ordered Mg<sub>0.25</sub>Zn<sub>0.75</sub>O (space group Cm); derived from HSE06, and from the study of doping limits (r2SCAN, against HSE06's band edges); width of the Fermi-level window between the doping limits 4.34 eV